DFT results

With r²SCAN, we obtain for monoclinic SiO₂ (C2/c) a unit cell volume of 430.8 Å³ and a number of atoms in the cell of 24. Calculations on hexagonal Hf₄GaC₂Te (P-6m2) with PBEsol yield a unit cell volume (8 atoms) of 132.4 Å³. With HSE06, we obtain for monoclinic InGa₃P₃Sb (Pm) a unit cell volume of 190.0 Å³ and a number of formula units Z of 1. Calculations on HfTaW (Imma) with PBEsol yield a unit cell volume of 223.0 Å³ and a number of atoms in the cell of 12. Calculations on orthorhombic actinium chromium sulfide (AcCrS₃) (Pnma) with HSE06 yield a unit cell volume of 430.8 Å³ and a number of formula units Z of 4. With r2SCAN+U, we obtain for cubic copper osmium oxide (Cu₃Os₄O₁₂) (Im-3) a unit cell volume of 405.1 Å³, a number of atoms in the cell of 38 and a volume per atom of 10.66 Å³. Calculations on cubic Nb₄Mn₄Ni₄Tl₃Ga (P-43m) with MACE-MPA-0 (machine-learned potential) (remark: not the ground state) yield a unit cell volume (Z = 1) of 243.8 Å³. With OFR2, we obtain for cubic MgYAg₂ intermetallic (Fm-3m) a unit cell volume (Z = 4) of 328.2 Å³. With PET-OMat-S (machine-learned potential), we obtain for In3Ga3Al2As8 (Pm) a unit cell volume of 412.9 Å³ and a number of formula units Z of 1. With r²SCAN, we obtain for tetragonal Hf₂TaWCr₈ intermetallic (P-4m2) a unit cell volume (12 atoms) of 166.9 Å³. Calculations on Heusler Ru₂MnSi (Fm-3m) with r2SCAN+D3 yield a unit cell volume of 201.1 Å³, a number of formula units Z of 4 and a volume per atom of 12.57 Å³. With r²SCAN, we obtain for orthorhombic chromium iron phosphide (CrFeP₂) (Pmn2₁) a unit cell volume of 98.72 Å³, a number of formula units Z of 2 and a volume per atom of 12.34 Å³. Calculations on monoclinic Hf₂SeSTe₂ (C2/m) with r2SCAN+D3(BJ) yield a unit cell volume of 658.0 Å³ and a number of formula units Z of 4. Calculations on orthorhombic lithium chromium titanium oxide (Li₂CrTiO₄) (Imma) with r2SCAN+U yield a unit cell volume (Z = 4) of 290.9 Å³. With r²SCAN, we obtain for monoclinic Y₄Fe₄In intermetallic (C2/m) a unit cell volume of 389.7 Å³ and a number of atoms in the cell of 18. With PBE+D3, we obtain for cubic cadmium oxide (CdO) (Fm-3m) a unit cell volume of 108.6 Å³ and a number of formula units Z of 4. Calculations on Ca3DyAs3 (Cc) with r2SCAN+rVV10 yield a unit cell volume (28 atoms) of 687.7 Å³. Calculations on tetragonal cesium iron fluoride (CsFeF₄) (P4/mmm) with r2SCAN+U yield a unit cell volume (Z = 1) of 102.1 Å³ and a volume per atom of 17.01 Å³. With r²SCAN, we obtain for triclinic RbSrSi₂NH₆F₂₂ (P1) a unit cell volume of 454.1 Å³ and a number of formula units Z of 1. Calculations on tetragonal bismuth tantalum oxide (BiTaO₄) (I4₁/a) with PBE yield a unit cell volume (Z = 4) of 331.6 Å³. With PBE, we obtain for trigonal lithium chromium vanadium fluoride (LiCrVF₆) (P-31c) a unit cell volume of 200.0 Å³ and a number of formula units Z of 2. Calculations on rhombohedral LaNiAgGa intermetallic (R3m) with r²SCAN yield a unit cell volume (hexagonal axes) of 246.2 Å³, a number of atoms in the cell of 12 and a volume per atom of 20.51 Å³. Calculations on hexagonal SiHBr₃ (P6₃) with r2SCAN+D3(BJ) yield a unit cell volume of 297.4 Å³ and a number of formula units Z of 2. Calculations on MgHgSe2 (I-42d) with MACE-MPA-0 (machine-learned potential) yield a unit cell volume (16 atoms) of 464.4 Å³ and a volume per atom of 29.03 Å³. With r²SCAN, we obtain for tetragonal BaSrOSe (P4/nmm) a unit cell volume (Z = 2) of 216.6 Å³ and a volume per atom of 27.08 Å³. Calculations on cubic cesium silver yttrium fluoride (Cs₂AgYF₆) (Fm-3m) with HSE06 yield a unit cell volume (40 atoms) of 810.0 Å³. Calculations on Cd2HgS3 (Cmc21) with r2SCAN+D3(BJ)-ATM+SOC yield a unit cell volume (24 atoms) of 604.8 Å³. Calculations on delafossite CuInO2 (R-3m) with PBE yield a unit cell volume (hexagonal axes, 12 atoms) of 170.5 Å³. With r²SCAN, we obtain for monoclinic KNaBaMgI₆ (Cc) a unit cell volume of 1780 Å³, a number of formula units Z of 4 and a volume per atom of 44.51 Å³. With r2SCAN+U, we obtain for monoclinic titanium vanadium oxide (TiV₂O₆) (Cm) a unit cell volume of 196.7 Å³, a number of formula units Z of 2 and a volume per atom of 10.93 Å³. With r2SCAN+rVV10, we obtain for cubic calcium aluminum niobium oxide (Ca₂AlNbO₆) (Fm-3m) a unit cell volume (Z = 4) of 447.6 Å³. With r2SCAN+rVV10, we obtain for MnBe2C2 (P-3m1) a unit cell volume (5 atoms) of 37.65 Å³.